Calculated properties

Calculations on Ga1 N1 Zr2 in No. 194 with DFT (r2SCAN) yield a wavelength of the reflectance dip of 630 nm and a dip reflectance of 52 %.